First-principles data

[r2SCAN with HSE06 band edges] K2ZrGe2O7 (space group C2/c, no. 15), Sb_Ge defect (remark: further charges may be stable): ZPL position for hole capture by a center of charge -1 = 3.64 eV, Franck–Condon relaxation energy on hole trapping by the -1 charge state = 1.32 eV, average vibrational quantum for hole capture by a center of charge -1 = 61 meV, HR factor S, lower limit (h⁺ capture, charge state -1) = 21.5, classical barrier for nonradiative hole capture in charge state -1 = 1.03 eV, free-to-bound emission peak (radiative hole capture, initial q = -1) = 2.33 eV
[r²SCAN] BaAlSi (space group P-6m2) (remark: metallic, and in good metals electrons carry most of the heat): K/G = 1.28, longitudinal speed of sound = 5.27 km s⁻¹, v_t = 3.26 km s⁻¹, mean sound speed = 3.60 km s⁻¹, Debye characteristic temperature = 353 K, theoretical minimum κ_L = 0.71 W/mK
[AM05] MAX-phase Ti2GaN, -0.8% strain applied along the [1-100] axis: density of electronic states g(E) within roughly 0.2 eV on either side of the Fermi level = 0.403 states/eV per atom
[r2SCAN+U] Fe2OF3 (space group Cm, no. 8): Curie temperature (Tc) = 209 K, mean-field ordering temperature = 465 K, paramagnetic Curie–Weiss temperature = -592 K, spin-wave bandwidth = 60 meV
[r2SCAN+rVV10] Tl3Ca2US6 (space group C2/m, no. 12): mean net atomic charge of Tl from Bader analysis = 0.61 e, mean net atomic charge of Ca from Bader analysis = 1.51 e, mean net atomic charge of U from Bader analysis = 2.16 e, mean net atomic charge of S from Bader analysis = -1.17 e
[r²SCAN] Sn3(P2O7)2 (space group P2_1/c, no. 14), temperature: 300 K: median free path of the heat carriers = 24 nm, median v_g of heat-carrying phonons = 1.9 km s⁻¹, median τ of heat-carrying phonons = 13 ps
[r²SCAN] (0001)-oriented Y2InBi3 surface (space group P-3m1, no. 164): work function φ = 4.54 eV
[HSE] BiAuS2 (space group P2_1/m, no. 11): calculated smallest valence-to-conduction band separation at the same k-point = 1.82 eV, calculated band gap with SOC = 1.25 eV
[r²SCAN] CaAu2Si2 (space group I4/mmm, no. 139): crystal density = 8.65 g/cm^3, decomposition energy (negative if stable) = -3 meV/atom, cohesive energy (E_coh) = 4.15 eV/atom, DOS(E_F) = 0.25 per eV per atom
[HSE] Cd2SnSiP4 (space group I-4): mean atomic volume = 23.3 Å³/atom
[r2SCAN+U] LaCoTcO6 (space group P312, no. 149): DOS effective mass m_d* of the conduction band = 14 mₑ, electron effective density of states (Nc) at room temperature = 1.4e+21 cm^-3, splitting between the lowest CB and the next like-spin CB = 0.00 eV, m_h = 11 mₑ, hole density-of-states effective mass = 11 mₑ, valence band effective density of states N_v at room temperature = 9.2e+20 cm^-3
[r²SCAN] ordered Hf0.5Zr0.5O2 (space group P2_1, no. 4): static dielectric constant κ = 23.6; vs measured: Hf0.5Zr0.5O2 (alloy): static permittivity = 61 (10 nm film, 1 kHz, zero bias, oxygen-deficient (0.1 s ozone dose), mixed orthorhombic/tetragonal, small-signal capacitance)
[HSE] CaCrOSe (space group Pmn2_1, no. 31), in the CaCrOS lattice: magnetic moment = 0.00 μ_B/atom
[r2SCAN+rVV10] Bi10Se3 (space group R-3m, no. 166): rigidity modulus = 19.5 GPa, Young's modulus E = 49.7 GPa, ν = 0.28, crystal density = 9.05 g/cm^3, bulk modulus −V(∂P/∂V) = 33.9 GPa, Ranganathan–Ostoja-Starzewski anisotropy index = 2.2
[r2SCAN+SOC] HfNb2Se6, sheet: density of electronic states g(E) within roughly 0.4 eV on either side of the Fermi level = 0.498 states/eV per atom
[r2SCAN+rVV10] Tl3LaPr2Te6 (space group C2/m): d_NN(Pr–Te) = 3.20 Å, d_NN(La–Te) = 3.22 Å, d_NN(Tl–Te) = 3.44 Å